Crystal; Space group; Case; Functional; Remark; Result
chalcopyrite AgAlS2; I-42d; at 0.5 GPa; r2SCAN+D3(BJ); without LO-TO splitting; highest-frequency Γ mode without LO–TO splitting 456 cm^-1
tetragonal Ti2CrZn; P4/mmm, tetragonal; -; HSE; without LO-TO splitting; highest-frequency Γ mode without LO–TO splitting 331 cm^-1
hexagonal LaZnSi; P-6m2, hexagonal; -; r²SCAN; -; "single-crystal elastic constant C11 179 GPa; single-crystal elastic constant C12 40.2 GPa; single-crystal elastic constant C13 42.2 GPa; single-crystal elastic constant C33 129 GPa; single-crystal elastic constant C44 62.5 GPa"
amorphous 77.8SnO2·11.1In2O3·11.1ZnO; -; -; r2SCAN+rVV10; "a learned potential made the glass; this method failed its lab check; its conductivities tend to be low"; "vibrational thermal conductivity at 100 K in the Allen–Feldman model 0.427 W m⁻¹ K⁻¹; vibrational thermal conductivity at 150 K in the Allen–Feldman model 0.568 W m⁻¹ K⁻¹; vibrational thermal conductivity at 200 K in the Allen–Feldman model 0.666 W m⁻¹ K⁻¹; vibrational thermal conductivity at 250 K in the Allen–Feldman model 0.735 W m⁻¹ K⁻¹; vibrational thermal conductivity at 400 K in the Allen–Feldman model 0.843 W m⁻¹ K⁻¹; vibrational thermal conductivity at 500 K in the Allen–Feldman model 0.875 W m⁻¹ K⁻¹"
cubic Ti6PdGe; Pm-3, cubic; -; r²SCAN; metallic, and in good metals electrons carry most of the heat; "Pugh's ductility index (B/G) 2.20; longitudinal wave speed cL 6.02 km s⁻¹; transverse elastic wave velocity vt 3.20 km s⁻¹; vm 3.58 km s⁻¹; Debye temperature 423 K; lower limit of lattice thermal conductivity 1.1 W m⁻¹ K⁻¹"
Sc6Co5Cu; Immm; -; r2SCAN + SOC; -; spin part of the magnetisation 0.13 T
rhombohedral LaCo; R-3m, rhombohedral; -; r2SCAN + SOC; -; spin part of the magnetisation 0.46 T
tetragonal FrCuCoS2; I-4m2, tetragonal; -; r²SCAN; -; "Co–S nearest-neighbor distance 2.35 Å; Cu–S nearest-neighbor distance 2.35 Å; Fr–S nearest-neighbor distance 3.66 Å"
MgRh3B; P63/mmc; -; r²SCAN; -; "imaginary part of the dielectric constant due to interband transitions at 0.5 eV 69; imaginary part of the dielectric constant due to interband transitions at 0.75 eV 53; imaginary part of the dielectric constant due to interband transitions at 1 eV 39; imaginary part of the dielectric constant due to interband transitions at 1.25 eV 33; imaginary part of the dielectric constant due to interband transitions at 1.5 eV 22; imaginary part of the dielectric constant due to interband transitions at 2 eV 31"
cubic Mo3AuN; Pm-3m, cubic; -; r²SCAN; -; "position of the reflectivity dip 460 nm; reflectance at the dip 55 %"
tetragonal Sr2AlO3F; P4/nmm, tetragonal; free holes; r2SCAN + SOC; -; "Seebeck coefficient (1e+18 cm⁻³ doping, 900 K) 693 uV/K; Seebeck coefficient (1e+19 cm⁻³ doping, 900 K) 494 uV/K; Seebeck coefficient (1e+20 cm⁻³ doping, 900 K) 296 uV/K; Seebeck coefficient (1e+21 cm⁻³ doping, 900 K) 108 uV/K"
rhombohedral NiCr2GeO6; R3, rhombohedral; -; r2SCAN+U; -; average spin moment ms per Ni site including the moments it induces 2 μ_B
monoclinic Sr2Ir3O8; C2/m, monoclinic; -; r²SCAN; -; "5d-projected electron count per Ir site in the occupied bands 6.7; band center ε_5d − E_VBM of occupied Ir states -3.38 eV; 2p-projected electron count per O site in the occupied bands 5.0; band center ε_2p − E_VBM of occupied O states -4.60 eV"
tetragonal SrCu4In2; I4/mcm, tetragonal; -; r²SCAN; -; E_form -0.19 eV/atom
triclinic C12H11BNF3; P1, triclinic; -; r2SCAN+rVV10; -; compression modulus 11 GPa
K2Cu3(SeO3)4; P-1; -; HSE; -; "high-frequency relative permittivity 3.21; refraction index 1.79; birefringence magnitude 0.158; normal-incidence reflectivity from ε∞ 0.080; αel 31.3 Å³ per formula unit"